Simulation summary

MoO3 [Pnma]
functional: DFT (r2SCAN)
hole mass (along b): 2.2 m_e
hole mass (along c): 2.5 m_e
hole mass (along a): 3.7 m_e

Ir3Se2Te4(110) [C2/m], 3.9 Å film
functional: N12
work function: 4.39 eV

In2AlPSb2 [P1]
functional: MS2
calculated band gap: 0.60 eV

BaW2O4(PO4)2 [P2_1/c]
functional: DFT (r2SCAN)
mean Bader charge (Ba): 1.74 e
mean Bader charge (W): 3.09 e
mean Bader charge (P): 3.89 e
mean Bader charge (O): -1.31 e

ordered Sn0.75Ge0.25(103) [Pmma]
functional: DFT (r2SCAN)
work function: 4.41 eV

Nb2PS10 [P2_12_12], substitutional fluorine impurity at the sulfur site (FS), site 4c at 0.19 0.72 0.07
functional: r²SCAN+rVV10 with HSE06 band edges
remark: further charges may be stable
emission width at 300 K (electron capture at charge +1): 0.38 eV

ordered Hf0.5Zr0.5O2 [Pc], vacancy-tantalum pair (VHf–TaHf), an ordered alloy
functional: PBE0
remark: Ta_Hf–v_Hf(-4) may not be converged; v_Hf can rearrange into a lower defect
binding energy (positive if they attract) (Ta_Hf(0) + v_Hf(-4) → Ta_Hf–v_Hf(-4)): 0.19 eV

CaMn4P2 [Cmmm]
functional: DFT (r2SCAN)
elastic constant (C44): 17.0 GPa
elastic constant (C55): 58.7 GPa
elastic constant (C66): 13.9 GPa

MgIn2GeN4 [I-42m], XPS Ge 3d signal, reference: germanium, in space group 227
functional: DFT (r2SCAN)
binding energy from the valence band top: 28.47 eV
binding energy shift: -0.89 eV
initial state part of the shift: -1.45 eV
screening part of the shift: 0.56 eV

Sr2Cu3Si [Pmm2]
functional: DFT (r2SCAN)
mean Bader charge (Sr): 1.36 e
mean Bader charge (Cu): -0.64 e
mean Bader charge (Si): -0.80 e

Ni13Al2 [P-1]
functional: DFT (r2SCAN)
elastic constant (C44): 116 GPa
elastic constant (C55): 109 GPa
elastic constant (C66): 137 GPa
elastic constant (C14): 8.6 GPa
elastic constant (C15): -39.2 GPa
elastic constant (C16): 11.9 GPa

Ca5SnS6 [C2/m]
functional: DFT (r2SCAN)
elastic constant (C44): 47.3 GPa
elastic constant (C55): 47.4 GPa
elastic constant (C66): 38.9 GPa
elastic constant (C15): -11.8 GPa
elastic constant (C25): 11.9 GPa
elastic constant (C35): 0.0 GPa

TiFe3Al2 [P4/mmm], -3.6% biaxial strain in the (001) plane, other dimensions held
functional: PBEsol+DMFT
largest lasting moment of a d shell in the paramagnet: 0.606 μB
largest instantaneous moment of a d shell: 1.710 μB
mass enhancement of the quasiparticles: 1.544

wurtzite-derived ZnSiN2, temperature: 300, grain: 20
functional: DFT (PBEsol)
lattice thermal conductivity along c at 300 K by the Boltzmann equation in PBEsol: 60.03 W/(m K)

V9S8 [P1]
functional: DFT (r2SCAN)
shear modulus: 48.2 GPa
Young's modulus: 116 GPa
Poisson ratio: 0.20
density: 4.23 g/cm³
hydrostatic bulk modulus: 64.3 GPa
universal anisotropy index: 0.67

Al3AsTe3 [Cm]
functional: r²SCAN+rVV10
vibrational free energy (50 K): 34 meV/atom
vibrational free energy (100 K): 29 meV/atom
vibrational free energy (200 K): 9 meV/atom
vibrational free energy (298 K): -22 meV/atom
vibrational free energy (600 K): -158 meV/atom
vibrational free energy (1000 K): -397 meV/atom

Ca2Fe2N3 [C2/m]
functional: DFT (r2SCAN)
bulk over shear modulus: 2.05
longitudinal sound speed: 6.70 km/s
transverse sound speed: 3.64 km/s
mean sound speed: 4.07 km/s
Debye temperature: 512 K
minimum lattice thermal conductivity: 1.4 W/(m K)

zinc-blende AlAs [F-43m]
functional: DFT (r2SCAN)
share of the positive part of the expansion at 300 K that modes with a negative Grüneisen parameter cancel, by r2SCAN: 20 %
mean linear thermal expansion at 300 K in the full quasi-harmonic approximation by r2SCAN: 4.6 10⁻⁶/K
experimental value: linear thermal expansion coefficient 5.2 10⁻⁶/K (sphalerite, 300 to 1100 K, mean, from lattice parameter data)

CuAu3Al2 [C2/m]
functional: DFT (r2SCAN)
density: 12.3 g/cm³

Ti2V3S6 [R-3]
functional: DFT (r2SCAN)
shear modulus: 64 GPa
Young's modulus: 156 GPa

Na2CeBiS4 [P2/m]
functional: DFT (r2SCAN)
electrons per atom (filled shells, Ce 5d): 1.7
electrons per atom (filled shells, Ce 4f): 1.2
band centre from the valence band top (filled shells, Ce 4f): -0.34 eV
electrons per atom (filled shells, Bi 6s): 2.0
band centre from the valence band top (filled shells, Bi 6s): -11.16 eV
electrons per atom (filled shells, Bi 6p): 2.1

Zr2NiSi2 [C2/m]
functional: hybrid DFT (HSE06)
calculated band gap: 0.00 eV

chalcopyrite CdSiAs2, gap: HSE06, wavelength: 589, thickness: 500
functional: HSE06 (with r²SCAN's spin-orbit coupling added)
calculated band gap with spin-orbit coupling: 1.40 eV
calculated excess of the least direct gap over the band gap with spin-orbit coupling: 0.00 eV
experimental value: band gap 1.6 eV (chalcopyrite, 298 K)

GeSb3 [R-3m]
functional: optB88-vdW
formation energy: 0.08 eV per atom